DFT results

Q: What does DFT (PBEsol) give for TiTa2Ge6 [C222]?
A: The conventional cell volume (Z = 2) is 281.8 Å³ and the volume per atom is 15.66 Å³.

Task: estimate the r²SCAN+SOC result for RbKPb2As2 [P3m1].
Answer: conventional cell volume 205.6 Å³ and number of formula units Z 1

Q: What does r²SCAN+rVV10 give for orthorhombic Rb2AgCl3 [Pnma]?
A: The conventional cell volume is 711.4 Å³ and the number of formula units Z is 4.

Task: estimate the DFT (PBEsol) result for V2GaS4 [I41/amd].
Answer: conventional cell volume (28 atoms) 489.6 Å³ and volume per atom 17.48 Å³